Simulation summary

| Formula | Space group | Case | Method | Remark | Result |
|---|---|---|---|---|---|
| LaSnTaO$_6$ | #14 | - | r²SCAN+rVV10 | - | crystal density 7.49 g/cm^3; energy relative to competing phases 21 meV atom⁻¹; energy of cohesion 6.69 eV per atom |
| InAl$_2$AsBi$_2$ | #156 | - | DFT (r2SCAN) | - | crystal density 5.931 g/cm^3; ⟨d$_{NN}$⟩ 2.683 Å; unit-cell edge length a 4.418 Å; cell length c 10.96 Å; avg. NN distance at the Bi site (4 neighbors) 2.767 Å |
| Ga$_{10}$Sb$_{28}$Te$_{62}$ glass (at.%) | - | - | r²SCAN+rVV10 | a learned potential made the glass | mass per unit volume 5.718 g/cm^3; Young's modulus (Y) 21.298 GPa; CN_avg 2.763; avg. bond length 2.825 Å; formation energy relative to the pure elements -0.071 eV per atom |
| SiO$_2$-GeO$_2$ glass (molar ratio 90:10) | - | - | r²SCAN+rVV10 | a learned potential made the glass | volumetric mass density 2.36 g/cm^3 |
| calcium samarium copper oxide (Ca16SmCu31O64) | P-1 | - | r²SCAN+U | - | crystal density 5.06 g/cm^3 |
| Ba$_4$La$_4$Cu$_4$Ti$_4$O$_{23}$ | #123 | - | DFT (r2SCAN) | - | crystal density 6.49 g/cm^3; energy of cohesion 6.05 eV per atom; DOS at E$_F$ 0.044 per eV per atom |
| LiGdCuTe$_4$ | #25 | - | DFT (r2SCAN) | - | crystal density 6.20 g/cm^3; energy relative to competing phases 139 meV atom⁻¹; energy of cohesion 3.41 eV per atom; DOS at E$_F$ 0.28 per eV per atom |
| Ag$_2$Nb$_3$TeS$_6$ | #38 | - | DFT (r2SCAN) | - | crystal density 5.70 g/cm^3; energy relative to competing phases -27 meV atom⁻¹; energy of cohesion 4.72 eV per atom; DOS at E$_F$ 0.33 per eV per atom |
| Ho$_2$Ac(OH)$_9$ | #176 | - | DFT (r2SCAN) | - | crystal density 6.00 g/cm^3; energy relative to competing phases 22 meV atom⁻¹ |
| Mg4BAsSe4 | Pca21 | no spin | r²SCAN+rVV10 | - | crystal density 4.23 g/cm^3; energy of cohesion 3.80 eV per atom |
| amorphous ZrSiO4 | - | - | r²SCAN+rVV10 | a learned potential made the glass | density ρ 3.78 g/cm^3 |
| Y5Al2Sn | I4/mcm | - | DFT (r2SCAN) | - | crystal density 4.67 g/cm^3 |
| ordered Ba0.5Ca0.5In2BiSb | R-3m | - | r²SCAN+rVV10 | - | crystal density 6.24 g/cm^3; energy relative to competing phases 18 meV atom⁻¹; energy of cohesion 3.11 eV per atom; DOS at E$_F$ 0.02 per eV per atom |
| V$_2$Re | #164 | - | DFT (r2SCAN) | - | crystal density 11.73 g/cm^3; energy relative to competing phases 19 meV atom⁻¹; energy of cohesion 6.00 eV per atom; DOS at E$_F$ 0.54 per eV per atom |
| Gd$_2$LuTiO$_5$N | #36 | - | DFT (r2SCAN) | - | crystal density 7.67 g/cm^3; energy of cohesion 6.95 eV per atom |
| LaAsO$_4$ (lanthanum arsenate) | #141 | - | DFT (r2SCAN) | - | crystal density 5.13 g/cm^3; energy relative to competing phases 15 meV atom⁻¹; energy of cohesion 5.62 eV per atom |